Q: What does DFT (PBEsol) give for Y4Ru2NiGa (R-3m)?
A: The volume of the conventional unit cell (hexagonal axes, Z = 3) is 470.0 Å³.

Q: What does DFT (PBE) give for HfSi (Cmcm)?
A: The volume of the conventional unit cell (Z = 4) is 160.7 Å³.

Q: What does PBE+D3(BJ) give for CsAgF2 (R-3m)?
A: The unit cell volume (hexagonal axes) is 244.3 Å³ and the number of atoms in the cell is 12.

Q: What does SevenNet-0 (machine-learned potential) give for CdPtF6 (P-31c)?
A: The cell volume V (16 atoms) is 231.3 Å³.

Q: What does DFT (PBEsol) give for Ca2MnN3 (P-1)?
A: The cell volume is 155.2 Å³, the number of atoms in the cell is 12 and the volume per atom is 12.93 Å³.

Task: estimate the DFT (PBEsol) result for ScNbSi4 (F222).
Answer: unit cell volume 361.3 Å³, number of atoms in the cell 24 and volume per atom 15.05 Å³

Task: estimate the DFT (PBEsol) result for Ti5In2Bi (I4/mmm).
Answer: conventional cell volume 292.2 Å³ and number of formula units Z 2

Task: estimate the DFT (PBEsol) result for Hf2ZrO (Cc).
Answer: unit cell volume 271.9 Å³, number of atoms in the cell 16 and volume per atom 16.99 Å³

Q: What does DFT (PBEsol) give for BaAl2ZrO6 (P4/mmm)?
A: The unit cell volume (10 atoms) is 104.8 Å³ and the volume per atom is 10.48 Å³.

Q: What does MACE-MPA-0 (machine-learned potential) give for Fe5Co4Ni (P4/m)?
A: The volume of the unit cell is 116.8 Å³ and the number of atoms in the cell is 10.

Task: estimate the DFT (r2SCAN) result for phi-Mn3Al10.
Answer: cell volume 384.8 Å³ and number of formula units Z 2

Q: What does DFT (PBEsol) give for BaCrNiAs2 (I-4m2)?
A: The unit cell volume (10 atoms) is 198.7 Å³.

Q: What does PET-MAD-S 1.6 (machine-learned potential) give for SrMgSe2 (R3m)?
A: The cell volume (hexagonal axes) is 305.3 Å³ and the number of atoms in the cell is 12.

Q: What does r²SCAN+rVV10 give for AgMn2InTe4 (I-42m)?
A: The unit-cell volume is 512.3 Å³ and the number of atoms in the cell is 16.

Q: What does PBE+D3(BJ) give for O3I (P-1)?
A: The cell volume V is 224.2 Å³, the number of atoms in the cell is 16 and the volume per atom is 14.01 Å³.

Q: What does hybrid DFT (HSE06) give for KNa2VSe4 (I-42m)?
A: The conventional cell volume (Z = 2) is 477.9 Å³ and the volume per atom is 29.87 Å³.

Q: What does DFT (PBE) give for ErNi4Ge12 (Im-3)?
A: The cell volume is 588.9 Å³ and the number of formula units Z is 2.

Q: What does hybrid DFT (HSE06) give for Cd2Al (P-62m)?
A: The volume of the unit cell is 192.9 Å³ and the number of atoms in the cell is 9.

Q: What does DFT (PBEsol) give for HfSnGe2O8 (I-4)?
A: The cell volume V is 247.3 Å³ and the number of atoms in the cell is 24.

Q: What does PET-OMAD-S (machine-learned potential) give for LaZnAlGaGe (P4mm)?
A: The volume of the unit cell (20 atoms) is 389.4 Å³.

Q: What does DFT (PBEsol) give for WMoGe4 (P4/mmm)?
A: The volume of the conventional unit cell (6 atoms) is 89.24 Å³ and the volume per atom is 14.87 Å³.

Task: estimate the MACE-MPA-0 (machine-learned potential) result for KLi2SbS4 (I-42m).
Answer: unit cell volume 399.9 Å³ and number of atoms in the cell 16

Task: estimate the r²SCAN+rVV10 result for Zr2AlSb2 (P21).
Answer: unit cell volume 443.8 Å³ and number of formula units Z 4

Q: What does TM give for Sc2FeAl4Sn2 (I4/mmm)?
A: The conventional cell volume (18 atoms) is 333.2 Å³ and the volume per atom is 18.51 Å³.